{"formula": "wurtzite-stannite Cu2ZnGeS4", "case": "Ge-on-Zn antisite defect", "xc": "r2SCAN with HSE06 band edges", "remark": "further charges may be stable", "transition level ε(2+/+) measured from the VBM [eV]": 0.33, "transition level ε(2+/+) measured down from the CBM [eV]": 1.44, "transition level ε(+/0) measured from the VBM [eV]": 0.52, "transition level ε(+/0) measured down from the CBM [eV]": 1.25}
{"formula": "CuTiO3 (copper titanium oxide)", "sg": "P-1, #2", "xc": "r2SCAN+U (on a learned potential's structures, which DFT didn't relax again where its forces were small, with any size correction from that potential's own relaxations)", "remark": "here with no correction for the supercell's size", "E_m (O vacancy, 3D) [eV]": 1.32}
{"formula": "Tl2La2PaS6 (thallium lanthanum protactinium sulfide)", "sg": "C2/m, #12", "xc": "r2SCAN+rVV10", "calculated lowest direct bandgap [eV]": 0.72, "calculated E_g^SOC [eV]": 0.50}
{"formula": "B-type AlP3O9", "xc": "r2SCAN meta-GGA", "hole band mass in a direction inclined at 9° to [001] [mₑ]": 6.9, "effective hole mass along a direction tilted 9° from the normal to the b–c plane [mₑ]": 12, "hole effective mass along the b axis [mₑ]": 17}
{"formula": "Y4FeCl4 (yttrium iron chloride)", "sg": "C2/c, #15", "xc": "r2SCAN+rVV10", "largest spin magnetic moment in an atom-centered sphere [μ_B]": 2.18}
{"formula": "Pu(SO4)(TeO3)", "sg": "P21/c, #14", "xc": "r2SCAN+rVV10", "incompressibility [GPa]": 60}
{"formula": "Sc4C3", "sg": "I-43d", "xc": "r2SCAN shifted to the HSE06 gap", "absorption coefficient at 589 nm from direct transitions [per μm]": 21, "limiting efficiency of a 0.5-micrometre-thick solar cell based on the direct absorption spectrum [%]": 31.2}
{"formula": "cubic perovskite RbHgF3", "xc": "r2SCAN meta-GGA", "calculated lowest direct bandgap [eV]": 3.74, "calculated E_g^SOC [eV]": 1.01}
{"formula": "intermetallic MgIr3", "sg": "Imm2, #44", "case": "-2.25% biaxial strain in the (001) plane, other dimensions held", "xc": "DFT (PBEsol)", "average DOS within approximately ±0.2 eV of the Fermi level [states/eV per atom]": 0.432, "⟨v_F⟩ [10⁵ m/s]": 5.894, "energy relative to the unstrained structure [meV/atom]": 31.33, "half-trace of the in-plane stress tensor (compression negative) [GPa]": -16.72}
{"formula": "YTaN2", "sg": "P63/mmc", "xc": "r2SCAN meta-GGA", "stiffness coefficient c11 [GPa]": 479, "stiffness coefficient c12 [GPa]": 145, "stiffness coefficient c13 [GPa]": 141, "stiffness coefficient c33 [GPa]": 533, "stiffness coefficient c44 [GPa]": 177}
{"formula": "Ti6Sn2O (titanium tin oxide)", "sg": "P-3m1, #164", "xc": "r2SCAN meta-GGA", "Ti–O nearest-neighbor distance [Å]": 2.10, "Ti–Sn nearest-neighbor distance [Å]": 2.93}
{"formula": "K2Se2S", "sg": "Cmc21, #36", "xc": "r2SCAN+rVV10", "energy above the convex hull [meV/atom]": 32, "E_coh [eV atom⁻¹]": 2.99, "density [g/cc]": 3.05}